| formula | symmetry | system | method | remark | result |
|---|---|---|---|---|---|
| monoclinic BiCa2KCl8 | P2/m | - | r²SCAN shifted to the HSE06 gap+SOC | - | long-wavelength refractive index 1.82; ε∞ 3.31; index of refraction at 589 nm 1.88; zero-frequency electronic birefringence Δn(0) 0.022; 589 nm birefringence 0.021; Abbe number 17 |
| orthorhombic BiAl27Cu9As17Se18 | Pmm2 | - | r²SCANh | - | cell volume per atom 22.4 A^3/atom |
| tetragonal LiNa3Se2 | P-4m2 | - | r²SCAN | - | calculated minimum direct band gap 2.88 eV |
| tetragonal NpAuRb2O6 | I4/mmm | - | HSE06 | - | calculated band-gap energy 2.25 eV |
| tetragonal Al3V5 | I-4m2 | - | PET-OMAD-S (machine-learned potential) | without LO-TO splitting | highest optical phonon frequency at Γ 373 cm⁻¹ |
| sulvanite Cu3NbTe4 | P-43m | (100) surface | r²SCAN+rVV10 | may be polar | γ_surf 0.68 J m⁻² |
| zinc-blende HgTe | - | - | r²SCAN+SOC | The undoped crystal's own electrons and holes change the coefficient by 10 μV/K or more up to 10¹⁹ per cm³ at 300 K, up to 10¹⁹ at 600 K and up to 10²⁰ at 900 K, and the second set's often at heavier doping and lower temperature too. Those values, of which some even have their sign reversed, hang on the gap, and on giving electrons and holes the same relaxation time. r2SCAN can close a real gap. HSE06 gives these bands no gap | intrinsic thermopower at 300 K with a scattering rate proportional to the density of states -97 μV K⁻¹; intrinsic thermopower at 600 K with a scattering rate proportional to the density of states -88 μV K⁻¹; intrinsic thermopower at 900 K with a scattering rate proportional to the density of states -79 μV K⁻¹ |
| orthorhombic SnPtY | Pnma | - | r²SCAN | - | C11 173 GPa; C12 66.5 GPa; C13 69.2 GPa; C22 191 GPa; C23 130 GPa; C33 189 GPa |
| YPt3(110) [Pm-3m]/ZnSe(110) [F-43m] stack | - | - | r²SCAN+rVV10 | - | shortest nearest-neighbor distance across the interface 2.41 Å; interfacial dipole 0.149 eV |
| triclinic C16H12N2O3 | P-1 | - | r²SCAN+rVV10 | - | energy above the convex hull 219 meV/atom; cohesive energy of the solid 5.30 eV/atom; ρ 1.51 g/cm^3 |
| AgSb2F12 | P-1 | (001) surface, ending in F over F and SbF, from the bulk band edges | r²SCAN+rVV10 | The electron affinity lies outside the usual range, so it may be wrong | VBM depth below vacuum 10.31 eV |
| orthorhombic FeOTe | Pmma | - | r²SCAN+rVV10 | - | partial DOS of Fe 3d states at EF per eV and Fe atom 1.32; partial DOS of O 2p states at EF per eV and O atom 0.093; partial DOS of Te 5s states at EF per eV and Te atom 0.023; partial DOS of Te 5p states at EF per eV and Te atom 0.22 |
| triclinic In2Zn2Ag3 | P-1 | - | r²SCAN | - | D(EF) 0.24 per eV per atom |
| monoclinic GeClBr | C2/m | at p = 6 GPa | rev-vdW-DF2 | - | electron band mass 0.39 m_0 |
| tetragonal GaFe6Si | P4/mmm | - | r²SCAN | - | D(EF) 0.59 per eV per atom |
| half-Heusler PdScSb | - | positive charge carriers (holes) | HSE06+SOC | - | absolute Seebeck coefficient S(T = 900 K) at doping level N = 1e+18 cm⁻³ 63 μV K⁻¹; absolute Seebeck coefficient S(T = 900 K) at doping level N = 1e+19 cm⁻³ 155 μV K⁻¹; absolute Seebeck coefficient S(T = 900 K) at doping level N = 1e+20 cm⁻³ 192 μV K⁻¹; absolute Seebeck coefficient S(T = 900 K) at doping level N = 1e+21 cm⁻³ 75 μV K⁻¹ |
| monoclinic Al9Fe2(111) surface | P21/c | Al termination above Al and 2 Al | r²SCAN | - | mean in-plane tensile surface stress 1.1 N/m |
| orthorhombic LaTlGeSe4 | Pbca | point defect N_Se, direct coordinates 0.09 0.66 0.7, Wyckoff symbol 8c | HSE06 | - | (1+/1-) thermodynamic transition level above the valence band edge 0.32 eV; (1+/1-) thermodynamic transition level below the conduction band edge 1.67 eV |
| P4/nmm CaHCl(001) on I4/mmm Ba2SnO4(001) | - | - | r²SCAN+rVV10 | - | work of separation per unit area 0.25 J m⁻²; shortest nearest-neighbor distance across the interface 3.30 Å; interfacial dipole -0.02 eV |
| Mn3FeCr2(PO4)6 | P1 | - | r²SCAN+U | - | shear modulus G 52.1 GPa; Young's modulus of elasticity 140 GPa; Poisson's ratio 0.35; ρ 3.53 g/cm^3; bulk modulus of elasticity 147 GPa; universal elastic anisotropy (AU) 0.44 |
| triclinic Ga2Au6Cu3 | P-1 | - | r²SCAN | - | ρλ along the worst axis 13.9 ×10⁻¹⁶ Ω m² |
| orthorhombic AlRh2Ca2 | Immm | - | r²SCAN | - | shear modulus G 33.9 GPa; Young's modulus of elasticity 89.1 GPa; Poisson's ratio 0.32; ρ 5.09 g/cm^3; bulk modulus of elasticity 78.8 GPa; universal elastic anisotropy (AU) 0.54 |
| cubic La3MgO | Pm-3m | +2% uniaxial strain parallel to [001] | r²SCAN | - | density of states N(E) averaged over approximately EF ± 0.2 eV 0.731 states/eV per atom; strain energy per atom 2.571 meV/atom; uniaxial stress (tension positive) 1.573 GPa |
| rhombohedral Al3Ga4P6As | R3m | (10-10) in-plane biaxial strain of +1% | PET-OMAD-S (machine-learned potential) | - | cell volume per atom 20.9 A^3/atom |